formula; space group; case; theory; E_vac − E_CBM [eV]
tetragonal BeZn₃Te₄; I-42m, tetragonal; (100) slab, 8.9 Å thick layer; GGA-PBEsol; 4.53
orthorhombic lutetium(III) telluride; Fddd, orthorhombic; (001) slab, 18.9 Å thick layer; r2SCAN+rVV10; 4.10
triclinic Hf₃ZrO₈; P-1, triclinic; (102) slab, terminated by 4 O over 2 O, from the bulk band edges; r2SCAN meta-GGA; 1.83
kieserite-type ZnSeO₄·H₂O; -; (011) slab, terminated by O (out of 3 O) over 2 O (out of 3 O) and SeH, from the bulk band edges; HSE06 hybrid DFT; 4.25
trigonal Ba₃CaRu₂O₉; P-3m1, trigonal; (01-12) slab, terminated by half a layer of O over BaRu, from the bulk band edges; r2SCAN meta-GGA; 3.25
cubic PbTiO3; Pm-3m; (210) surface, ending in half a plane of PbO over TiO2, from the bulk band edges; r2SCAN meta-GGA; 3.58
tetragonal CuCd₂InS₄; I-42m, tetragonal; (100) slab, 11.3 Å thick layer; HSE06 hybrid DFT; 3.75
trigonal Sr₃Mg₂Cu₂Sb₄; P-3m1, trigonal; (0001) slab, terminated by Mg over Sb, from the bulk band edges; r2SCAN+rVV10; 2.61